Calculated properties

Ti₃WAl₂C₂ (P3m1, #156); DFT-PBEsol; lattice constant a: 3.015 Å; lattice constant c: 13.57 Å; density: 6.301 g/cm³; mean distance to the nearest neighbour: 2.269 Å
AlInO₃ (P6₃/mmc, #194); DFT-PBEsol; lattice constant a: 3.254 Å; lattice constant c: 11.90 Å